Computed values

Within r2SCAN meta-GGA, trigonal Hf3NbZn8 (P3m1) is found to have a field gradient Vzz (Nb) of 3.18 ×10²¹ V/m², a field gradient's asymmetry (Nb) of 0.00, a quadrupole coupling size (Nb) of 24.6 MHz and a highest NQR line (Nb) of 4.10 MHz.
orthorhombic Ga3Sr2 (Fdd2) was studied in r2SCAN meta-GGA, where its field gradient Vzz (Sr) equals 2.63 ×10²¹ V/m², its field gradient's asymmetry (Sr) equals 0.53, its quadrupole coupling size (Sr) equals 19.4 MHz and its highest NQR line (Sr) equals 3.15 MHz.
monoclinic O6SbVY (Cc) was studied in r2SCAN+U, where its field gradient Vzz (Sb) equals -6.86 ×10²¹ V/m², its field gradient's asymmetry (Sb) equals 0.68, its quadrupole coupling size (Sb) equals 90.0 MHz and its highest NQR line (Sb) equals 25.1 MHz.
ZrRu6P4 (P-6m2) was studied in r2SCAN meta-GGA, where its field gradient Vzz (Zr) equals -3.16 ×10²¹ V/m², its field gradient's asymmetry (Zr) equals 0.00, its quadrupole coupling size (Zr) equals 13.4 MHz and its highest NQR line (Zr) equals 4.03 MHz.
Within r2SCAN meta-GGA, orthorhombic Ag2Al3Y3 (Cmcm) is found to have a field gradient Vzz (Ag) of 5.88 ×10²¹ V/m² and a field gradient's asymmetry (Ag) of 0.10.
rhombohedral Ag2Ba6IrPd (R3) was studied in r2SCAN meta-GGA, where its field gradient Vzz (Pd) equals -0.43 ×10²¹ V/m², its field gradient's asymmetry (Pd) equals 0.00, its quadrupole coupling size (Pd) equals 6.80 MHz and its highest NQR line (Pd) equals 2.04 MHz.
Within r2SCAN meta-GGA, monoclinic Ir2La6O (P2_1/c) is found to have a field gradient Vzz (O) of -1.02 ×10²¹ V/m², a field gradient's asymmetry (O) of 0.32, a quadrupole coupling size (O) of 0.633 MHz and a highest NQR line (O) of 0.186 MHz.
Within r2SCAN meta-GGA, rhombohedral MnRu4V3 (R-3m) is found to have a field gradient Vzz (Mn) of 0.02 ×10²¹ V/m².
monoclinic ordered CsAgSe0.5S0.5 (P2_1/m) was studied in r2SCAN+rVV10, where its field gradient Vzz (Se) equals -17.6 ×10²¹ V/m², its field gradient's asymmetry (Se) equals 0.69, its field gradient Vzz (S) equals -8.23 ×10²¹ V/m², its field gradient's asymmetry (S) equals 0.50, its quadrupole coupling size (S) equals 13.8 MHz and its highest NQR line (S) equals 7.19 MHz.
Ca6Si2O (Fm-3m) was studied in r2SCAN meta-GGA, where its field gradient Vzz (Ca) equals -2.94 ×10²¹ V/m², its field gradient's asymmetry (Ca) equals 0.00, its quadrupole coupling size (Ca) equals 2.90 MHz, its highest NQR line (Ca) equals 0.622 MHz, its field gradient Vzz (Si) equals 0.00 ×10²¹ V/m² and its field gradient Vzz (O) equals 0.00 ×10²¹ V/m².
Within r2SCAN meta-GGA, trigonal AcAlO6Se (P312) is found to have a field gradient Vzz (Al) of 0.49 ×10²¹ V/m², a field gradient's asymmetry (Al) of 0.00, a quadrupole coupling size (Al) of 1.75 MHz, a highest NQR line (Al) of 0.526 MHz, a field gradient Vzz (Ac) of -43.3 ×10²¹ V/m² and a field gradient's asymmetry (Ac) of 0.00.
Within r2SCAN meta-GGA, rhombohedral Cs2F12RbRh3 (R-3m) is found to have a field gradient Vzz (Cs) of -6.67 ×10²¹ V/m², a field gradient's asymmetry (Cs) of 0.00, a quadrupole coupling size (Cs) of 0.553 MHz, a highest NQR line (Cs) of 0.118 MHz, a field gradient Vzz (Rb) of 4.02 ×10²¹ V/m² and a field gradient's asymmetry (Rb) of 0.00.
Within r2SCAN meta-GGA, Nb4Pd (C2/m) is found to have a field gradient Vzz (Pd) of -3.71 ×10²¹ V/m², a field gradient's asymmetry (Pd) of 0.47, a quadrupole coupling size (Pd) of 59.1 MHz and a highest NQR line (Pd) of 17.1 MHz.
Within r2SCAN meta-GGA, Nb3V2Mo3 (Immm) is found to have a field gradient Vzz (V) of -0.14 ×10²¹ V/m², a field gradient's asymmetry (V) of 0.34, a quadrupole coupling size (V) of 0.178 MHz and a highest NQR line (V) of 0.038 MHz.
monoclinic FeH6K2Na (C2/c) was studied in r2SCAN meta-GGA, where its field gradient Vzz (Na) equals 0.075 ×10²¹ V/m², its field gradient's asymmetry (Na) equals 0.76, its quadrupole coupling size (Na) equals 0.188 MHz, its highest NQR line (Na) equals 0.103 MHz, its field gradient Vzz (Fe) equals 11.9 ×10²¹ V/m² and its field gradient's asymmetry (Fe) equals 0.05.
Within r2SCAN meta-GGA, NbAs2 (C2/m) is found to have a field gradient Vzz (Nb) of -5.87 ×10²¹ V/m², a field gradient's asymmetry (Nb) of 0.32, a quadrupole coupling size (Nb) of 45.5 MHz and a highest NQR line (Nb) of 7.51 MHz.
Within r2SCAN meta-GGA, ScIrPtZn (Pmmm) is found to have a field gradient Vzz (Sc) of -1.86 ×10²¹ V/m², a field gradient's asymmetry (Sc) of 0.90, a quadrupole coupling size (Sc) of 9.89 MHz, a highest NQR line (Sc) of 1.93 MHz, a field gradient Vzz (Zn) of 1.52 ×10²¹ V/m² and a field gradient's asymmetry (Zn) of 0.06.
Within r2SCAN meta-GGA, ZrCuSiAs-type AsLaMnO (P4/nmm) is found to have a field gradient Vzz (La) of 8.33 ×10²¹ V/m², a field gradient's asymmetry (La) of 0.00, a quadrupole coupling size (La) of 41.5 MHz, a highest NQR line (La) of 8.90 MHz, a field gradient Vzz (Mn) of 2.05 ×10²¹ V/m² and a field gradient's asymmetry (Mn) of 0.00.
rhombohedral AlPd6 (R-3m) was studied in r2SCAN meta-GGA, where its field gradient Vzz (Al) equals -0.35 ×10²¹ V/m², its field gradient's asymmetry (Al) equals 0.00, its quadrupole coupling size (Al) equals 1.23 MHz and its highest NQR line (Al) equals 0.369 MHz.
Ag2In6Sn (C2/m) was studied in r2SCAN meta-GGA, where its field gradient Vzz (Ag) equals 1.48 ×10²¹ V/m², its field gradient's asymmetry (Ag) equals 0.57, its field gradient Vzz (Sn) equals 10.0 ×10²¹ V/m² and its field gradient's asymmetry (Sn) equals 0.33.
Cu2SnP (Pmmn) was studied in r2SCAN meta-GGA, where its field gradient Vzz (Cu) equals 2.20 ×10²¹ V/m², its field gradient's asymmetry (Cu) equals 0.96, its quadrupole coupling size (Cu) equals 11.7 MHz, its highest NQR line (Cu) equals 6.71 MHz, its field gradient Vzz (Sn) equals 6.42 ×10²¹ V/m² and its field gradient's asymmetry (Sn) equals 0.67.
tetragonal AgAlSn2Sr (I-4m2) was studied in r2SCAN meta-GGA, where its field gradient Vzz (Sr) equals 1.26 ×10²¹ V/m², its field gradient's asymmetry (Sr) equals 0.00, its quadrupole coupling size (Sr) equals 9.31 MHz, its highest NQR line (Sr) equals 1.55 MHz, its field gradient Vzz (Ag) equals -3.33 ×10²¹ V/m² and its field gradient's asymmetry (Ag) equals 0.00.
Within r2SCAN+U, trigonal CoMgO6Te (P-31c) is found to have a field gradient Vzz (Mg) of -0.30 ×10²¹ V/m², a field gradient's asymmetry (Mg) of 0.01, a quadrupole coupling size (Mg) of 1.42 MHz, a highest NQR line (Mg) of 0.427 MHz, a field gradient Vzz (Co) of 13.6 ×10²¹ V/m² and a field gradient's asymmetry (Co) of 0.01.
tetragonal Al2Ga2La (I4/mmm) was studied in r2SCAN meta-GGA, where its field gradient Vzz (La) equals 4.29 ×10²¹ V/m², its field gradient's asymmetry (La) equals 0.00, its quadrupole coupling size (La) equals 21.4 MHz, its highest NQR line (La) equals 4.58 MHz, its field gradient Vzz (Ga) equals 3.14 ×10²¹ V/m² and its field gradient's asymmetry (Ga) equals 0.00.
Within r2SCAN meta-GGA, monoclinic Ga2Pt8Ta (C2/m) is found to have a field gradient Vzz (Ta) of -7.15 ×10²¹ V/m², a field gradient's asymmetry (Ta) of 0.87, a quadrupole coupling size (Ta) of 548 MHz, a highest NQR line (Ta) of 108 MHz, a field gradient Vzz (Ga) of 5.00 ×10²¹ V/m² and a field gradient's asymmetry (Ga) of 0.61.
Within r2SCAN+rVV10, CsRb2TlCl4 (P2/m) is found to have a field gradient Vzz (Cs) of -2.05 ×10²¹ V/m², a field gradient's asymmetry (Cs) of 0.60, a quadrupole coupling size (Cs) of 0.170 MHz, a highest NQR line (Cs) of 0.035 MHz, a field gradient Vzz (Tl) of -1.57 ×10²¹ V/m² and a field gradient's asymmetry (Tl) of 0.89.
Within r2SCAN meta-GGA, monoclinic AlMn2V6 (C2/m) is found to have a field gradient Vzz (Mn) of -2.85 ×10²¹ V/m², a field gradient's asymmetry (Mn) of 0.66, a quadrupole coupling size (Mn) of 22.7 MHz, a highest NQR line (Mn) of 6.36 MHz, a field gradient Vzz (Al) of 1.20 ×10²¹ V/m² and a field gradient's asymmetry (Al) of 0.83.
Within r2SCAN meta-GGA, cubic AgBiCu4 (F-43m) is found to have a field gradient Vzz (Cu) of -5.29 ×10²¹ V/m², a field gradient's asymmetry (Cu) of 0.00, a quadrupole coupling size (Cu) of 28.1 MHz, a highest NQR line (Cu) of 14.1 MHz, a field gradient Vzz (Ag) of 0.00 ×10²¹ V/m² and a field gradient Vzz (Bi) of 0.00 ×10²¹ V/m².
Within r2SCAN meta-GGA, tetragonal AuNScZr2 (P4/mmm) is found to have a field gradient Vzz (Sc) of -6.51 ×10²¹ V/m², a field gradient's asymmetry (Sc) of 0.00, a quadrupole coupling size (Sc) of 34.6 MHz, a highest NQR line (Sc) of 7.42 MHz, a field gradient Vzz (Zr) of -14.7 ×10²¹ V/m² and a field gradient's asymmetry (Zr) of 0.28.
monoclinic Bi3Mg2Ni3Ta (Cc) was studied in r2SCAN meta-GGA, where its field gradient Vzz (Ta) equals -3.05 ×10²¹ V/m², its field gradient's asymmetry (Ta) equals 0.60, its quadrupole coupling size (Ta) equals 234 MHz and its highest NQR line (Ta) equals 48.3 MHz.
Within r2SCAN+rVV10, rhombohedral Cl8Ga2NaTl (R-3) is found to have a field gradient Vzz (Na) of -0.098 ×10²¹ V/m², a field gradient's asymmetry (Na) of 0.00, a quadrupole coupling size (Na) of 0.248 MHz, a highest NQR line (Na) of 0.124 MHz, a field gradient Vzz (Tl) of -2.26 ×10²¹ V/m² and a field gradient's asymmetry (Tl) of 0.00.
monoclinic C3Ge3Hf2Ta4 (C2/c) was studied in r2SCAN meta-GGA, where its field gradient Vzz (Hf) equals -2.18 ×10²¹ V/m², its field gradient's asymmetry (Hf) equals 0.95, its quadrupole coupling size (Hf) equals 177 MHz and its highest NQR line (Hf) equals 34.3 MHz.